Simulation summary

We ran r²SCAN with HSE06 band edges on Be vacancy in MgBeSe2 (space group I-42d) and found that its spectral width of the emission at T = 300 K (e⁻ capture, initial q = -1) is 0.39 eV.